[r²SCAN] Li₃AlSiO₅ in Pna2₁, orthorhombic: energy above the convex hull = 0.0 meV atom⁻¹, atomisation energy per atom = 5.56 eV atom⁻¹, ρ_calc = 2.63 g/cm^3
[the study of a defect (r2SCAN+rVV10, against HSE06's band edges, with one trapped carrier's self-interaction removed)] Cd₃BeTe₄ in P4̄3m, cubic, Sb substitutional on Te: energy of formation of the defect with the Fermi energy at the gap centre, in the growth limit that favours it = 0.45 eV
[r²SCAN] TiIrZn in Cmcm, orthorhombic: color coordinate L* = 74, redness (a*) = 0.00, CIELAB b* = -2, CIELAB chroma = 2
[r2SCAN shifted to the HSE06 gap] Ga₂Se₂S in Cc, monoclinic: calculated offset of the absorption onset above the band gap = 0.14 eV, energy at which direct absorption first reaches 10 per micrometre = 3.33 eV, absorption coefficient at 589 nm from direct transitions = 0.82 per μm, photovoltaic efficiency limit of a 0.5 μm film from direct optical transitions = 17.6 %